Calculated properties

RbLi2PbF5 in P4/mmm by r2SCAN shifted to the HSE06 gap → direct-transition absorption onset at α = 1 × 10⁴ cm⁻¹ 5.99 eV, computed onset–gap separation (E_onset − E_gap) 0.01 eV, direct-transition absorption onset at α = 10 × 10⁴ cm⁻¹ 6.01 eV, direct contribution to the absorption coefficient at 589 nm 0.00 per μm, η_max of an ideal 0.5 μm thick solar cell (direct transitions only) 0.0 %